Simulation summary

## Pd3In (Pmmn)
DFT (r2SCAN) results
states at the Fermi level: 0.33 per eV per atom

## Sr3Cr2MoO9(01-11) surface (P-3m1), terminated by Sr3O3 over Cr2MoO6, from the bulk band edges
hybrid DFT (HSE06) results
surface electron affinity: 1.6 eV

## EuZr(BO3)2 (R-3)
DFT (r2SCAN) results
electron density of states mass: 2.0 m_e
effective density of conduction states at 300 K: 7.3e+19 per cm³
distance to the next conduction band of its spin: 0.33 eV
distance to the conduction bottom of the other spin: 0.11 eV
distance to the next valence band of its spin: 0.00 eV

## YGa2BO6 (C2/c), n-type carriers
r²SCAN + SOC results
highest power factor over relaxation time (300 K): 2.8 ×10¹⁰ W/(m K² s)
highest power factor over relaxation time (600 K): 7.7 ×10¹⁰ W/(m K² s)
highest power factor over relaxation time (900 K): 14 ×10¹⁰ W/(m K² s)

## CaPd5In2 (I4/mmm)
DFT (r2SCAN) results
elastic constant (C11): 163 GPa
elastic constant (C12): 65.6 GPa
elastic constant (C13): 107 GPa
elastic constant (C33): 131 GPa
elastic constant (C44): 59.6 GPa
elastic constant (C66): 29.2 GPa

## Cd2Sn2AsP3 (C2), holes
HSE06 + SOC results
highest power factor over relaxation time (with a coefficient of at least 100 microvolt per K, 300 K): 8.6 ×10¹⁰ W/(m K² s)
highest power factor over relaxation time (with a coefficient of at least 100 microvolt per K, 600 K): 35 ×10¹⁰ W/(m K² s)

## HfNb2TaN4 (P3m1)
PET-OMat-S (machine-learned potential) results
elastic constant C44: 149.3 GPa
Poisson's ratio (Hill average): 0.280
longitudinal speed of sound in a polycrystal: 6.858 km/s
transverse speed of sound in a polycrystal: 3.791 km/s
elastic Debye temperature: 564.7 K

## CrH2C4PO4 (Cmce)
r²SCAN+rVV10 results
electrons per atom (filled shells, P 3p): 3.3
band centre from the valence band top (filled shells, P 3p): -3.71 eV
electrons per atom (filled shells, O 2p): 4.4
band centre from the valence band top (filled shells, O 2p): -6.41 eV

## BaLa2YRu (P4/mmm)
DFT (r2SCAN) results
interband ε2 (0.5 eV): 58
interband ε2 (0.75 eV): 40
interband ε2 (1 eV): 28
interband ε2 (1.25 eV): 23
interband ε2 (1.5 eV): 18
interband ε2 (2 eV): 18

## SrNb2Se6 (P-31m)
DFT (r2SCAN) results
formation energy: -1.1 eV/atom

## LiCu2Sn (P63/mmc)
DFT (r2SCAN) results
field gradient Vzz (Li): 0.12 ×10²¹ V/m²
field gradient's asymmetry (Li): 0.00
quadrupole coupling size (Li): 0.117 MHz
highest NQR line (Li): 0.058 MHz
field gradient Vzz (Cu): -1.99 ×10²¹ V/m²
field gradient's asymmetry (Cu): 0.00

## Cs2Cu3F8 (C2/m)
DFT (r2SCAN) results
hole mass (at 3° from c): 40 m_e

## BaSr3SbAsO (I4mm)
hybrid DFT (HSE06) results
theoretical band gap: 1.4 eV

## La2FeN3 (C2/c)
DFT (r2SCAN) results
electron density of states mass: 0.63 m_e
effective density of conduction states at 300 K: 1.3e+19 per cm³
distance to the next conduction band of its spin: 0.31 eV
hole mass: 3.2 m_e
hole density of states mass: 4.5 m_e
effective density of valence states at 300 K: 2.4e+20 per cm³

## La6Ge2BiSe3 (C2/m)
r²SCAN+rVV10 results
absorption of a small sphere in water (400 to 700 nm): 13 μm²/μm³
absorption of a small sphere in water (700 to 1350 nm): 6.2 μm²/μm³

## Mn2Fe2NiIrAl2 (P-4m2)
DFT (r2SCAN) results
mean Bader charge (Mn): 0.54 e
mean Bader charge (Fe): -0.49 e
mean Bader charge (Ni): -1.35 e
mean Bader charge (Ir): -2.42 e
mean Bader charge (Al): 1.84 e

## zirconium tetrafluoride, neutral zirconium-site vacancy (VZr) in a sheet, supercell size: 40 atoms
DFT-PBEsol results
height between the outermost atoms: 2.787 Å
mean outward shift of the defect site's first shell of neighbours: 0.042 Å
largest shift of a host atom: 0.601 Å

## Cs2RbTaO4 (R-3)
PBE0 results
remark: without LO-TO splitting
highest zone-center phonon frequency: 850 cm-1

## Mg3Pt3Ge (R-3m)
DFT (r2SCAN) results
density: 10.13 g/cm³
mean distance to the nearest neighbour: 2.667 Å
lattice constant a: 8.670 Å
lattice constant c: 5.522 Å
mean distance from the Pt site to its 12 nearest neighbours: 2.829 Å

## CsGaTe2 (Ama2), +2.25% shear strain between [100] and [001]
hybrid DFT (HSE06) results
mean distance to the nearest neighbour: 2.946 Å
shortest distance from Ga to its first shell of neighbours: 2.624 Å
longest distance from Ga to its first shell of neighbours: 2.646 Å

## Ta2Co2RuIrZn2 (P-4m2)
DFT (r2SCAN) results
electrons per atom (filled shells, Ir 5d): 8.1
band centre from the Fermi level (filled shells, Ir 5d): -3.53 eV
electrons per atom (filled shells, Zn 3d): 9.9
band centre from the Fermi level (filled shells, Zn 3d): -7.24 eV

## BeCd4S5 (I-4), Te substituting for S (next to 4 Cd), 1 in 15
hybrid DFT (HSE06) results
theoretical widest gap near the Fermi level: 2.432 eV
theoretical gap between filled and empty levels: 2.432 eV

## Nb2Ru3Ge2 (R3m)
DFT (r2SCAN) results
rms displacement along one axis at 0 K (Nb): 0.032 Å
rms displacement along one axis at 0 K (Ru): 0.031 Å
rms displacement along one axis at 0 K (Ge): 0.038 Å

## Ga5NPAs3 (Cm), under 4 GPa pressure
hybrid DFT (HSE06) results
theoretical band gap: 0.9 eV